Simulation summary

Calculations on NiW2S4F2 in P-3m1, #164 with DFT (r2SCAN) yield a shear modulus of 29 GPa and a Young's modulus of 71 GPa.
With DFT (r2SCAN), we obtain for BaCdGe in P6_3/mmc, #194 a shear modulus of 28.7 GPa, a Young's modulus of 69.5 GPa, a Poisson ratio of 0.21, a density of 5.83 g/cm³, a hydrostatic bulk modulus of 38.6 GPa and a universal anisotropy index of 0.36.